Computed values

HgAg2GeSe4 [Pmn21, No. 31] by N12 → unit cell volume (16 atoms) 421.8 Å³
PtNi2Cd4 [R-3m] by r²SCAN → unit cell volume (hexagonal axes) 398.0 Å³, number of formula units Z 3
Al6MoTi [P4/mmm, No. 123] by EAM (force field) (remark: doubtful: it relaxed to a cell whose proportions differ from the given one's by over 8%) → unit cell volume 136.1 Å³, number of atoms in the cell 8
B20 RuGe by GGA-PBEsol → unit cell volume 112.7 Å³, number of formula units Z 4
NbTiN [P4/nmm, No. 129] by r²SCAN → unit cell volume 76.59 Å³, number of formula units Z 2, volume per atom 12.77 Å³
Sc2TeSe [R3m] by PET-OMAD-S (machine-learned potential) → unit cell volume (hexagonal axes) 262.4 Å³, number of formula units Z 3
Y5Si4 [P41212, No. 92] by r²SCAN → unit cell volume 841.0 Å³, number of atoms in the cell 36
Ga3Al9N2 [P-3m1, No. 164] by PBEsol+SOC → unit cell volume 217.9 Å³, number of formula units Z 1
GeSe3S [P1, No. 1] by r2SCAN+rVV10 → unit cell volume (5 atoms) 129.4 Å³
Ca2Si [Fm-3m, No. 225] by GGA-PBEsol → unit cell volume 356.8 Å³, number of formula units Z 4
VN [P63/mmc] by LDA → unit cell volume (4 atoms) 32.96 Å³
cubic antiperovskite ZnNi3N by BLYP → unit cell volume 55.37 Å³, number of atoms in the cell 5
Ni3Cu [I4/mmm] by r²SCAN → unit cell volume (16 atoms) 171.2 Å³, volume per atom 10.70 Å³
LiPd2Ag3 [P4/mmm] by r²SCAN → unit cell volume (6 atoms) 92.40 Å³
Ga4PAs2Sb [Pmm2] by GFN1-xTB (tight binding) → unit cell volume 197.8 Å³, number of formula units Z 1, volume per atom 24.72 Å³
HfWSi2O8 [Imm2, No. 44] by GGA-PBEsol → unit cell volume 234.3 Å³, number of formula units Z 2
V2AlS4 [I41md, No. 109] by r²SCAN → unit cell volume 507.4 Å³, number of atoms in the cell 28, volume per atom 18.12 Å³
Cu2Pd7 [C2/m, No. 12] by r²SCAN → unit cell volume 256.0 Å³, number of atoms in the cell 18, volume per atom 14.22 Å³
Ga2AuRhLa [P4/nmm, No. 129] by MACE-MPA-0 (machine-learned potential) → unit cell volume 205.7 Å³, number of atoms in the cell 10, volume per atom 20.57 Å³
cubic MnTlCl3 by rVV10 → unit cell volume 124.7 Å³, number of atoms in the cell 5
Pd7Co [I4/mmm, No. 139] by EAM (force field) → unit cell volume (16 atoms) 229.4 Å³, volume per atom 14.34 Å³
CaLa6Co2 [Immm] by r²SCAN → unit cell volume 1130 Å³, number of formula units Z 4
CrCs2O4 [Pnma, No. 62] by SCAN → unit cell volume (Z = 4) 588.8 Å³
Pb2Rb2Se3 [C2/c, No. 15] by r2SCAN+rVV10 → unit cell volume (Z = 4) 956.8 Å³
Al2W3Ti2Ta [C2, No. 5] by r²SCAN → unit cell volume (16 atoms) 255.7 Å³
Al5Pt2Ir7Zr3Ba2 [Amm2, No. 38] by r²SCAN → unit cell volume (Z = 4) 1391 Å³, volume per atom 18.30 Å³
MgZn3O4 [Pm-3m] by rigid-ion Morse (force field) → unit cell volume 73.37 Å³, number of formula units Z 1
PdPt4Ga3 [Pbam] by GGA-PBE → unit cell volume 244.0 Å³, number of atoms in the cell 16
Mo3Hf3C2N4 [P3m1, No. 156] by optB86b-vdW → unit cell volume (12 atoms) 133.7 Å³
SrCaAlNbO6 [F-43m] by B1WC → unit cell volume (40 atoms) 452.4 Å³
PtK2Te [Cmcm, No. 63] by r²SCAN → unit cell volume 493.4 Å³, number of atoms in the cell 16, volume per atom 30.84 Å³
AlY2Si2 [Immm, No. 71] by r²SCAN → unit cell volume 203.5 Å³, number of formula units Z 2